Tl2Ti2O5 in C2/m by HSE → M_tot 0.00 μB per formula unit
Au2Si3Bi in C2/m by r²SCAN → M_tot 0.00 μB per formula unit